DFT results

crystal; symmetry; case; method; result
tetragonal CuSrSeF; P4/nmm; ε_biax = +1.5% in the (001) plane; MS2; "E_onset (α = 10 μm⁻¹) 2.739 eV; spectral reflectance at 589 nm 22.02 %; 589 nm refractive index 2.758; k at 589 nm 0.159; 193 nm refractive index 2.298; k at 193 nm 1.955"
monoclinic Ag3CsS2; C2/m; -; r2SCAN; "dimensionless Fröhlich coupling strength for electrons 1.18; polaron binding energy E_pol (electron) 22 meV; conduction-band polaron mass 0.32 m_0; dimensionless Fröhlich hole–phonon coupling constant 2.68; hole polaron stabilization energy 51 meV; ⟨ħω_LO⟩ 19 meV"
U2Co3BeSi4; P-4m2; -; r2SCAN; modulus of the U atomic spin moment with SO coupling 1.46 Bohr magnetons
tetragonal In3ZnMg4; P4/mmm; -; r2SCAN; worst-axis ρ0λ 9.82 ×10⁻¹⁶ Ω m²
rhombohedral PtTi3N; R-3c; -; r2SCAN; "number of electrons in occupied 3d states per Ti atom 2.7; band center ε_3d − EF of occupied Ti states -2.49 eV; number of electrons in occupied 5d states per Pt atom 8.8; band center ε_5d − EF of occupied Pt states -4.08 eV; number of electrons in occupied 2p states per N atom 4.2; band center ε_2p − EF of occupied N states -5.56 eV"
orthorhombic C2HN3PbS; Pbca; -; r²SCAN+rVV10; "EFG tensor eigenvalue Vzz for S 19.4 ×10²¹ V/m²; sulfur electric field gradient (EFG) asymmetry parameter 0.41; magnitude of the S quadrupole coupling constant 32.6 MHz; highest-frequency S NQR line 16.8 MHz"
defect chalcopyrite Ga2ZnSe4; -; neutral selenium monovacancy, Se-rich; r2SCAN; "defect formation energy without geometry optimisation 3.66 eV; Δμ_tot 0.0 Bohr magnetons"
Sc2TeO6; P321; -; HSE06; computed energy band gap 4.96 eV